crystal, space group, theory, remark, result
AgCuHgSiTe4, I-4, r²SCAN+rVV10, -, unit-cell volume (Z = 2) 466.9 Å³
Ta2Nb2Ru, I4/mmm, PET-MAD-S 1.6 (machine-learned potential), -, unit cell volume (10 atoms) 170.5 Å³
PbHgS2, "C2/m, no. 12", DFT-LDA, -, unit cell volume 177.0 Å³; number of formula units Z 2
GeP, P-6m2, rev-vdW-DF2, -, unit cell volume 35.47 Å³; number of formula units Z 1; volume per atom 17.74 Å³
Y2HfGa2, P4/mbm, r²SCAN, -, cell volume (Z = 2) 232.8 Å³
InGaAs2, "Pmn21, no. 31", GGA-PBEsol, -, unit cell volume 202.8 Å³; number of formula units Z 2
Cu3Au-type PdCu3, -, PET-OMAD-S (machine-learned potential), -, unit cell volume 48.83 Å³; number of formula units Z 1
Y3InS, "Cmcm, no. 63", r²SCAN+rVV10, -, conventional cell volume 524.4 Å³; number of atoms in the cell 20
Pb3SnSe3Te, "R3m, no. 160", GGA-PBEsol, -, volume of the conventional unit cell (hexagonal axes) 697.0 Å³; number of formula units Z 3
La2S3, Pnma, GGA-PBE, -, volume of the unit cell (20 atoms) 504.4 Å³
Cd2AsCl, "R3m, no. 160", DFT-LDA, -, "volume of the unit cell (hexagonal axes, 12 atoms) 326.2 Å³; volume per atom 27.19 Å³"
potassium hexafluoroplumbate, "Fm-3m, no. 225", GGA-PBE, -, unit cell volume (36 atoms) 697.6 Å³; volume per atom 19.38 Å³
Pd2As, "P-62m, no. 189", r²SCAN+rVV10, -, volume of the unit cell (Z = 3) 138.8 Å³
wurtzite gallium phosphide, -, PET-OMAD-S (machine-learned potential), -, conventional cell volume (4 atoms) 80.42 Å³; volume per atom 20.11 Å³
B1 gallium nitride, -, GGA-PBEsol, -, cell volume 75.23 Å³; number of formula units Z 4; volume per atom 9.404 Å³
Pb3Zn2S5, I-4m2, r²SCAN, -, volume of the conventional unit cell (20 atoms) 557.7 Å³
AlVMoO7, "Pnma, no. 62", r²SCAN, -, cell volume V 561.2 Å³; number of atoms in the cell 40; volume per atom 14.03 Å³
K2PdCu2Cl8, C2/m, r²SCAN, -, unit cell volume (26 atoms) 636.9 Å³
RaFeBr4, "I4122, no. 98", r²SCAN+U+rVV10, -, unit cell volume 940.3 Å³; number of atoms in the cell 24
Sc2TaCo3, P-3m1, r²SCAN+rVV10, -, volume of the conventional unit cell 89.28 Å³; number of atoms in the cell 6
Ga3PSb2, "Imm2, no. 44", GGA-PBEsol, -, cell volume V (12 atoms) 304.9 Å³
AuAg3, "Pmmn, no. 59", EAM (force field), -, conventional cell volume (Z = 2) 135.3 Å³
BiSbSeTe2, "Imm2, no. 44", PET-OMat-S (machine-learned potential), -, unit-cell volume 641.1 Å³; number of formula units Z 4
KAgS, "Pnma, no. 62", r²SCAN+rVV10, -, cell volume V 365.6 Å³; number of atoms in the cell 12; volume per atom 30.47 Å³
barium carbide, "P6/mmm, no. 191", r²SCAN, doubtful, unit-cell volume (Z = 1) 37.29 Å³
ordered Sn0.5Si0.5C, "Imm2, no. 44", PET-MAD-S 1.6 (machine-learned potential), -, cell volume 217.3 Å³; number of atoms in the cell 16; volume per atom 13.58 Å³
RaRuO4, "Pnma, no. 62", r²SCAN, -, unit cell volume (24 atoms) 417.8 Å³
AgAu5Zn6, "Immm, no. 71", r²SCAN, -, conventional cell volume (Z = 2) 374.6 Å³; volume per atom 15.61 Å³
Hf3Zr2CN4, I4/mmm, GGA-PBEsol, -, volume of the conventional unit cell (20 atoms) 234.7 Å³
HfFeCo2B, P4/mmm, r²SCAN, -, cell volume V 56.75 Å³; number of formula units Z 1
LuCd2TaO6, C2/m, r²SCANh, -, cell volume 253.6 Å³; number of atoms in the cell 20
Ti2FeCoSi, Cm, r²SCAN, -, cell volume (110 atoms) 1438 Å³